Task: estimate the DFT-r2SCAN result for TiAg3F7 (space group R3m) (remark: signs depend on the cell's orientation).
Answer: SHG tensor component d33 -2.67 pm/V, SHG tensor component d31 -0.63 pm/V and SHG tensor component d22 -0.58 pm/V